Calculated properties

1. K$_{5}$SiP$_{3}$ (space group Pnma, #62): r2SCAN+rVV10 mean Bader charge (K) 0.75 e, mean Bader charge (Si) 1.70 e, mean Bader charge (P) -1.82 e
2. RbLiMgB$_{4}$H$_{16}$ (space group Aea2, #41): DFT-r2SCAN mean Bader charge (Rb) 0.89 e, mean Bader charge (Li) 0.91 e, mean Bader charge (Mg) 1.72 e, mean Bader charge (B) 1.79 e, mean Bader charge (H) -0.67 e